CaPdAs in P-6m2 by DFT (LDA) → density of states within about 0.2 eV of the Fermi energy 0.457 states/eV per atom, mean Fermi velocity ⟨vF⟩ 6.130 10⁵ m/s
hafnium monosilicide in P6₃/mmc by DFT (r2SCAN) → density of states within about 0.2 eV of the Fermi energy 0.149 states/eV per atom, relative total energy (Pnma phase taken as zero) 648.0 meV per atom
In2 Si1 in I4/mcm, in the In₂Al lattice by hybrid DFT (HSE06) → density of states within about 0.2 eV of the Fermi energy 0.509 states/eV per atom
Ag3 Al4 Co2 In1 in Amm2 by DFT (r2SCAN) → density of states within about 0.2 eV of the Fermi energy 0.267 states/eV per atom, spin polarization P close to the Fermi level 2.55 %, maximum spin magnetic moment on a single atom 0.777 μ_B
Al3 As3 B1 Sb1 in P3m1 by DFT (r2SCAN) → density of states within about 0.2 eV of the Fermi energy 0.060 states/eV per atom
Ge1 Ni3 in P6₃/mmc by DFT (LDA) → density of states within about 0.2 eV of the Fermi energy 0.655 states/eV per atom
Cl5 Lu2 O2 in Cmmm, in the U₂O₂Cl₅ lattice by TASK → density of states within about 0.2 eV of the Fermi energy 1.770 states/eV per atom
La3Pt3InGaSn in Pm, -4.5% biaxial strain in the (100) plane by DFT (r2SCAN) → density of states within about 0.2 eV of the Fermi energy 0.516 states/eV per atom, ΔE vs. the undeformed cell 50.15 meV per atom, mean in-plane stress σ∥ (positive = tensile) -8.024 GPa
TiMo3 in Fm-3m, +2% biaxial strain in the (111) plane by DFT (LDA) → density of states within about 0.2 eV of the Fermi energy 0.822 states/eV per atom, mean Fermi velocity ⟨vF⟩ 5.476 10⁵ m/s
CaAg2 in Imma, +3% biaxial strain in the (010) plane by optB86b-vdW → density of states within about 0.2 eV of the Fermi energy 0.358 states/eV per atom, ΔE vs. the undeformed cell 14.19 meV per atom, mean in-plane stress σ∥ (positive = tensile) 3.320 GPa
ζ′-Au₅Sn, uniaxial strain ε = +0.75% along [0001] by TASK → density of states within about 0.2 eV of the Fermi energy 0.249 states/eV per atom
O1 Sc6 in P3̄1m, uniaxial strain ε = -3% along [0001] by r2SCAN+D3(BJ)-ATM → density of states within about 0.2 eV of the Fermi energy 1.347 states/eV per atom, ΔE vs. the undeformed cell 6.855 meV per atom, uniaxial stress (tension positive) -3.703 GPa
Cd1 Pd2 Sc1 in Fm3̄m by DFT (r2SCAN) → density of states within about 0.2 eV of the Fermi energy 0.540 states/eV per atom, mean Fermi velocity ⟨vF⟩ 6.730 10⁵ m/s, isotropic shear modulus μ (Hill approximation) 23.82 GPa, Hill-averaged Young's modulus 67.26 GPa, elastic stiffness constant C11 133.1 GPa, elastic stiffness constant C12 123.5 GPa
Ga5 N2 P1 Sb2 in R3m, under 2.5 GPa by DFT (r2SCAN) → density of states within about 0.2 eV of the Fermi energy 0.130 states/eV per atom
Os1 Y1 in P6₃/mmc by DFT (PBEsol) → density of states within about 0.2 eV of the Fermi energy 0.372 states/eV per atom, mean Fermi velocity ⟨vF⟩ 7.404 10⁵ m/s, isotropic shear modulus μ (Hill approximation) 48.79 GPa, Hill-averaged Young's modulus 129.3 GPa, elastic stiffness constant C11 167.5 GPa, elastic stiffness constant C12 81.12 GPa